DFT results

Q: What does r²SCAN+rVV10 with HSE06 band edges give for a vacancy on the Mo sublattice (V_Mo) in MoSeS [P-3m1] (growth conditions most conducive to defect formation)?
A: The E_form at the VBM (q = +1) is 4.12 eV, the E_form at the VBM (q = 0) is 4.14 eV, the E_form at the VBM (q = -1) is 4.52 eV, the E_form at the VBM (q = -2) is 5.38 eV, the E_form at the VBM (q = -3) is 6.57 eV and the E_form at the VBM (q = -4) is 7.96 eV.

Q: What does r²SCAN with HSE06 band edges give for a S-on-O substitution (S_O) in beta-Mg2P2O7 (Wyckoff position 8j (0.23, 0.15, 0.22), chemical potential limit giving the lowest defect formation energy) (remark: further charges may be stable)?
A: The E_form at the VBM (q = +2) is -2.04 eV, the E_form at the VBM (q = +1) is -0.64 eV and the E_form at the VBM (q = 0) is 1.10 eV.